Computed values

According to r2SCAN+rVV10 with HSE06 band edges, Y on Sr's site in rock-salt SrSe (Fm-3m) (remark: further charges may be stable) has an unpaired-spin count for q = +1 of 0.00 and an unpaired-spin count for q = 0 of 1. According to r2SCAN meta-GGA, G-phase Al₁₆Co₇Ti₆ has an average QTAIM charge of Ti of 1.12 e, an average QTAIM charge of Co of -3.97 e and an average QTAIM charge of Al of 1.32 e. According to r2SCAN meta-GGA, tetragonal Al₂SnTi₅ (I4/mcm) has a Sn atomic magnetic moment μ(Sn) of -0.03 μB. At the TASK level, rhombohedral As₂B₅Bi₂Sb (R3m) shows a conduction-band effective mass of 0.19 m_e.